HfZrAs (space group I4/mmm) | r²SCAN | unit-cell volume 233.6 Å³ | number of formula units Z 4
orthorhombic C2GeSi3 (space group Imm2) | PBEsol | cell volume (12 atoms) 156.3 Å³ | volume per atom 13.03 Å³
orthorhombic Ir2MoTi3 (space group Cmmm) | HISS | cell volume (12 atoms) 176.5 Å³ | volume per atom 14.70 Å³
orthorhombic Ge4LaY2 (space group Immm) | r²SCAN | cell volume V (14 atoms) 324.2 Å³
monoclinic AlI6Sb (space group C2/c) | r²SCAN+rVV10 | unit cell volume (32 atoms) 1428 Å³
face-centered cubic Pt | PET-MAD-S 1.6 (machine-learned potential) | unit cell volume 61.66 Å³ | number of atoms in the cell 4
orthorhombic BeO6Si2Zn (space group C222) | r²SCAN | unit cell volume 246.2 Å³ | number of atoms in the cell 20
tetragonal AsIO2Th2 (space group P4mm) | LDA | unit cell volume 121.8 Å³ | number of formula units Z 1 | volume per atom 20.30 Å³